Simulation summary

ScReNi4 (F-43m) by r2SCAN+rVV10 → unit cell volume 299.4 Å³, number of atoms in the cell 24
CoNiAs2 (No. 58) by r2SCAN → unit cell volume (8 atoms) 110.3 Å³, volume per atom 13.79 Å³
Ni3AuIn8 (Pm-3m) by OFR2 → unit cell volume (Z = 1) 242.6 Å³
BaPdBi (No. 62) by r2SCAN → volume of the conventional unit cell (12 atoms) 346.3 Å³
Y4Ir13Si9 (No. 59) by r2SCAN → volume of the unit cell (Z = 2) 815.9 Å³
Mg2ScIn3 (No. 65) by r2SCAN → volume of the unit cell 264.7 Å³, number of atoms in the cell 12
ZrCl4 (zirconium tetrachloride) (No. 13) by MACE-MPA-0 (a learned potential that was trained on PBE), at its own relaxed structure and not DFT's → unit-cell volume 363.4 Å³, number of formula units Z 2
Na2LiTiF6 (No. 14) by r2SCAN+U → volume of the conventional unit cell 227.2 Å³, number of atoms in the cell 20
RbLiAc2O4 (No. 63) by r2SCAN → conventional cell volume 605.8 Å³, number of formula units Z 4
AgInSeTe (No. 24) by BEEF-vdW → unit-cell volume (16 atoms) 526.8 Å³, volume per atom 32.92 Å³
Hf2ZrAlC4 (Pmmm) by PBEsol → conventional cell volume (Z = 1) 95.01 Å³
ZnCN2 (zinc cyanamide) (No. 122) by PBEsol → unit cell volume (Z = 8) 417.3 Å³, volume per atom 13.04 Å³
Cu6GaGe (Pmm2) by PET-OMAD-S (machine-learned potential) → unit-cell volume 96.75 Å³, number of formula units Z 1
TiSi (titanium monosilicide) (No. 65) by r2SCAN → unit-cell volume (Z = 2) 57.71 Å³
Pb2HgS2Se (P3m1) by PBE → unit cell volume (6 atoms) 159.1 Å³, volume per atom 26.51 Å³
CdMgSn (P4/nmm) by r2SCAN+rVV10 → volume of the conventional unit cell 142.2 Å³, number of atoms in the cell 6, volume per atom 23.71 Å³